Computed values

AgPdBr3 (P-1) / r2SCAN+rVV10 / density of states effective mass of holes 4.8 m₀ / effective valence band density of states (300 K) 2.6e+20 cm⁻³ / energy offset between the first and second valence bands 0.07 eV
La(H2PO2)3·H2O (P-1) / r2SCAN+rVV10 / density of states effective mass of holes 16 m₀ / effective valence band density of states (300 K) 1.6e+21 cm⁻³ / energy offset between the first and second valence bands 0.08 eV